- Rb2SnSbH (P21/m): r2SCAN+rVV10 shifted to the HSE06 gap index of refraction at 50° to the a-axis for a wavelength of 589 nm 2.48, n(589 nm) at 38° from c 2.84, refractive index along the b axis at 589 nm 4.06
- C14H16Cl2N2O6 (P-1): r2SCAN+rVV10 shifted to the HSE06 gap refractive index n at 22° from [010] (λ = 589 nm) 1.54, index of refraction at 48° to the a-axis for a wavelength of 589 nm 1.79, n(589 nm) at 43° from c 2.19
- GeAsP (P1): r2SCAN+rVV10 shifted to the HSE06 gap n(589 nm) at 25° from c 4.00, index of refraction at 28° to the a-axis for a wavelength of 589 nm 4.07, refractive index n at 45° from [010] (λ = 589 nm) 4.57
- ordered Hf0.5Ti0.5IrSb (Pm): r2SCAN shifted to the HSE06 gap RI (λ = 589 nm, ⊥ ab plane) 4.32, refractive index along the b axis at 589 nm 4.35, refractive index along the a axis at 589 nm 4.35
- K3Ca2PaTe6 (potassium calcium protactinium telluride) (C2/m): r2SCAN+rVV10 shifted to the HSE06 gap RI (λ = 589 nm, ⊥ ab plane) 2.50, refractive index along the b axis at 589 nm 2.68, refractive index along the a axis at 589 nm 2.68
- HfOS (P4/nmm): r2SCAN shifted to the HSE06 gap index of refraction at 589 nm for light polarized perpendicular to the c-axis 3.02, refractive index n_c at 589 nm 2.94
- C10H26O6P2Sn (P-1): r2SCAN+rVV10 shifted to the HSE06 gap index of refraction at 51° to the a-axis for a wavelength of 589 nm 1.58, n(589 nm) at 40° from c 1.60, n(589 nm) at 50° from c 1.63
- CdO (cadmium oxide) (I4/m): r2SCAN shifted to the HSE06 gap index of refraction at 589 nm for light polarized perpendicular to the c-axis 2.34, refractive index n_c at 589 nm 2.13; vs observed: CdO (NaCl type, Fm-3m): refractive index 2.49 (average over various wavelengths); CdO (monteponite (halite type), Fm-3m): refractive index 2.49 (at 589 nm)